Calculated properties

We ran HSE06 + spin-orbit coupling on holes in Mg2ZnO3 in Cmc21 and found that its maximum PF/τ at 300 K is 9.9 ×10¹⁰ W/(m K² s), its maximum PF/τ at 600 K is 27 ×10¹⁰ W/(m K² s) and its maximum PF/τ at 900 K is 34 ×10¹⁰ W/(m K² s).
We ran DD-RSH-CAM with spin-orbit coupling on Ag2CdSiTeSe3 in #8 and found that its calculated band gap is 1.47 eV.
We ran r²SCAN+rVV10 shifted to the HSE06 gap on Ba2AlSbS5 in #62 and found that its refractive index in the long-wavelength limit is 2.33, its high-frequency relative permittivity is 5.43, its refractive index at a wavelength of 589 nm is 2.46, its static electronic birefringence is 0.072, its birefringence Δn at 589 nm is 0.099 and its Abbe coefficient is 14.
We ran r²SCAN+rVV10 on Fm-3m Rh(110) on Pna21 BeSiN2(010) and found that its shortest interfacial contact distance is 2.04 Å and its interfacial dipole is -0.50 eV.
We ran r²SCAN+rVV10 on C2H3N3OS in #2 and found that its energy separation ΔE to the next valence band is 0.01 eV.
We ran HSE on an indium substitutional on aluminum (next to 12 Al) in Cu2Al5 in #166 (1 out of 35) and found that its substitution energy is 0.82 eV.
When Ba2Bi2O2S3 in #12 is calculated with r²SCAN+D3(BJ), the calculated band gap is 1.93 eV.
When Ta on Ti's site in BaTiF6 in R-3m is calculated with r²SCAN with HSE06 band edges (remark: further charges may be stable; Its formation energy is below zero at every Fermi level, so either the crystal takes up this defect in bulk, or a competing phase that would limit it isn't listed), the FWHM at 300 K of the luminescence from hole capture by a centre of charge 0 is 0.73 eV.